Task: estimate the DFT-r2SCAN result for the (110) face of scandium oxide (Sc4O5) in I4/m, tetragonal (terminated by half a plane of O over Sc and O).
Answer: work function 3.00 eV

Q: What does HSE03 give for the (110) face of manganese cobalt boride (MnCo3B2) in Fmm2, orthorhombic (thickness t = 3.6 Å)?
A: The work function is 3.99 eV.

Task: estimate the DFT-r2SCAN result for the N2OZr6(001) surface in Pnnm, orthorhombic (terminated by Zr2O over Zr2N).
Answer: work function 2.98 eV

Q: What does DFT-r2SCAN give for the (110) face of Ti2Ru5Al3 intermetallic in P2/m, monoclinic (thickness t = 8.3 Å)?
A: The work function is 3.74 eV.